DFT results

Task: estimate the DFT-PBE result for CsCl-type TiRu.
Answer: unit cell volume 29.24 Å³ and number of formula units Z 1